Computed values

Crystal	Symmetry	Functional	Theoretical electronic band gap [eV]
InScN<sub>2</sub>	P-3m1, No. 164	HSE06	2.1
2H-BaNiO3	P63/mmc	rev-vdW-DF2	1.1